Calculated properties

With HSEsol, we obtain for SrCuGa (P6_3/mmc, no. 194) a density of states N(E) averaged over approximately E_F ± 0.2 eV of 0.655 states/eV per atom. Calculations on Zr4V5 (I4/mmm, no. 139) (at the lattice parameters of Ta4V5) with DFT-PBEsol yield a density of states N(E) averaged over approximately E_F ± 0.2 eV of 1.370 states/eV per atom. Calculations on Co4Al3Si (P4/mmm, no. 123) (under 10 GPa) with MS-B86bl yield a density of states N(E) averaged over approximately E_F ± 0.2 eV of 0.306 states/eV per atom, a DOS spin polarization near E_F of 62.46 % and a largest local spin magnetic moment μ_spin of 0.617 μB. With DFT-HSE06, we obtain for Ta5Ru(110) (P4/mmm, no. 123) (t_film = 11.3 Å) a density of states N(E) averaged over approximately E_F ± 0.2 eV of 0.613 states/eV per atom. With DFT-HSE06, we obtain for YTaAs (I4/mmm) (+2.25% biaxial strain in the (001) plane, other dimensions held) (remark: doubtful: the k-mesh, or the interpolation on it, may be too coarse) a density of states N(E) averaged over approximately E_F ± 0.2 eV of 0.531 states/eV per atom. With LDA (VWN), we obtain for CdScAu2Si2 (P-6m2, no. 187) a density of states N(E) averaged over approximately E_F ± 0.2 eV of 0.319 states/eV per atom. Calculations on MnFe2Pt2Pd5 (P4mm, no. 99) (at the lattice parameters of MnFe2Pt2Ni5) with vdW-DF2 yield a density of states N(E) averaged over approximately E_F ± 0.2 eV of 0.987 states/eV per atom, a DOS spin polarization near E_F of -9.44 % and a largest local spin magnetic moment μ_spin of 3.126 μB. With WC, we obtain for hexagonal vanadium disilicide a density of states N(E) averaged over approximately E_F ± 0.2 eV of 0.581 states/eV per atom. Calculations on PbAl2SnO6 (P4/mmm) (on the lattice of BaAl2SnO6) with DFT-HSE06 (remark: doubtful: the average over energy may be far from the value at the Fermi level itself, and can even change the other way) yield a density of states N(E) averaged over approximately E_F ± 0.2 eV of 0.080 states/eV per atom. With rSCAN, we obtain for ScPd5Si (P4/mmm, no. 123) a density of states N(E) averaged over approximately E_F ± 0.2 eV of 0.167 states/eV per atom. Calculations on Ni2CuAl (Pmmm, no. 47) with DFT-PBEsol yield a density of states N(E) averaged over approximately E_F ± 0.2 eV of 0.349 states/eV per atom, an average electron speed at the Fermi level of 5.417 10⁵ m/s, a Hill-averaged shear modulus G_H of 71.92 GPa, a Young's modulus (Voigt–Reuss–Hill average) of 190.9 GPa, a Poisson's ratio ν_H in the Hill approximation of 0.327 and an isotropic aggregate V_P of 6.037 km/s. With OFR2, we obtain for Ca2PtIn (P4/mmm) a density of states N(E) averaged over approximately E_F ± 0.2 eV of 0.484 states/eV per atom.